DFT results

PET-OMat-S (machine-learned potential) run on cubic Al12 Mo1 (space group Im-3) finished: unit cell volume = 437.9 Å³, number of formula units Z = 2, volume per atom = 16.84 Å³
PBEsol run on cubic KTaO3 finished: unit cell volume = 63.36 Å³, number of atoms in the cell = 5
r2SCAN run on rhombohedral Al7 Ga1 N4 P4 (space group R3m) finished: unit cell volume (hexagonal axes) = 723.6 Å³, number of formula units Z = 3
r2SCAN run on tetragonal As2 O1 Sr4 (space group I4/mmm) finished: unit cell volume = 384.3 Å³, number of atoms in the cell = 14
r2SCAN run on orthorhombic Co3 Fe3 Ga2 (space group Pmmm) finished: unit cell volume = 93.92 Å³, number of atoms in the cell = 8
PBE run on cubic Al3 Rh1 (space group Pm-3m) finished: unit cell volume (4 atoms) = 58.16 Å³
r2SCAN run on Ti4Ag3 (space group I4/mmm) finished: unit cell volume (Z = 2) = 239.4 Å³
r2SCAN run on hexagonal Au1 Ga1 Hf1 (space group P-6m2) finished: unit cell volume = 108.7 Å³, number of atoms in the cell = 6
r2SCAN run on HfPtAl (space group P-62m) finished: unit cell volume = 156.5 Å³, number of formula units Z = 3
r2SCAN run on triclinic Cd1 Ge4 N8 Zn3 (space group P1) finished: unit cell volume (16 atoms) = 189.5 Å³, volume per atom = 11.84 Å³
PET-OMat-S (machine-learned potential) run on MnCoZn4 (space group P4/mmm) finished: unit cell volume = 80.30 Å³, number of formula units Z = 1, volume per atom = 13.38 Å³
r2SCAN run on tetragonal In4 K1 Pb2 Rb3 Sn2 (space group I4mm) finished: unit cell volume (24 atoms) = 866.0 Å³, volume per atom = 36.08 Å³
r2SCAN run on tetragonal Hg1 Pd4 Sn1 Zn2 (space group P4/mmm) finished: unit cell volume (16 atoms) = 253.9 Å³, volume per atom = 15.87 Å³
r2SCAN+rVV10 run on rock-salt ThSe finished: unit cell volume (Z = 4) = 207.7 Å³
HSE06+D3 run on double perovskite Sr2YbNbO6 finished: unit cell volume (Z = 2) = 268.6 Å³, volume per atom = 13.43 Å³
r2SCAN+rVV10 run on orthorhombic C6H5IO (space group P2_12_12_1) finished: unit cell volume (52 atoms) = 625.0 Å³
LDA run on hexagonal Cs1 Rb1 S4 Y2 (space group P-6m2) finished: unit cell volume = 209.2 Å³, number of formula units Z = 1, volume per atom = 26.15 Å³
LDA run on rhombohedral Co12 Ta1 Ti3 (space group R-3m) finished: unit cell volume (hexagonal axes) = 518.4 Å³, number of formula units Z = 3, volume per atom = 10.80 Å³
PET-OMat-S+D3(BJ) (machine-learned potential) run on tetragonal Cd2 Mg1 Te3 (space group I-4m2) finished: unit cell volume = 409.4 Å³, number of atoms in the cell = 12
PET-MAD-S 1.6 (machine-learned potential) run on monoclinic P2 W1 (space group C2/m) finished: unit cell volume (12 atoms) = 176.3 Å³
SCAN run on rhombohedral Bi1 Sb1 (space group R3m) finished: unit cell volume (hexagonal axes) = 194.7 Å³, number of atoms in the cell = 6
MACE-MPA-0 (machine-learned potential) run on tetragonal Al1 In4 P4 Sb1 (space group I-4) finished: unit cell volume = 533.9 Å³, number of formula units Z = 2, volume per atom = 26.70 Å³
OFR2 run on trigonal Bi2 Sb1 Sc3 (space group P-3m1) finished: unit cell volume (Z = 1) = 155.2 Å³
LDA run on hexagonal Ga1 Ge1 Ru6 (space group P-6m2) finished: unit cell volume (Z = 1) = 106.6 Å³
r2SCAN run on rhombohedral C2 Cs2 Mg1 O6 (space group R-3m) finished: unit cell volume (hexagonal axes) = 516.6 Å³, number of atoms in the cell = 33, volume per atom = 15.65 Å³
r2SCAN+U run on triclinic Co3 F10 (space group P-1) finished: unit cell volume = 167.8 Å³, number of atoms in the cell = 13
r2SCAN run on orthorhombic Mg2 Ni5 P3 (space group Cmc2_1) finished: unit cell volume (Z = 4) = 500.8 Å³
PBEsol run on orthorhombic Mo1 O4 W1 (space group Cmmm) finished: unit cell volume = 131.0 Å³, number of formula units Z = 2
r2SCAN run on monoclinic Au4 Bi1 Pd4 (space group C2/m) finished: unit cell volume (18 atoms) = 308.9 Å³
LDA run on tetragonal O4 Sn1 Ti1 (space group I-4m2) finished: unit cell volume (12 atoms) = 147.4 Å³, volume per atom = 12.29 Å³
PBE run on tetragonal Au2 Bi4 La1 Y1 (space group P4mm) finished: unit cell volume = 219.9 Å³, number of atoms in the cell = 8
MACE-MPA-0 (machine-learned potential) run on monoclinic Ge1 O4 Si1 (space group P2_1) finished: unit cell volume (12 atoms) = 190.4 Å³